| compound | space group | functional | directionally averaged Drude plasma energy [eV] |
|---|---|---|---|
| Zr₂TaC₂ | C2/c, no. 15 | r2SCAN, from the Fermi surface | 3.69 |
| Cu6Be6Zn | I4/mmm | r2SCAN, from the Fermi surface | 8.32 |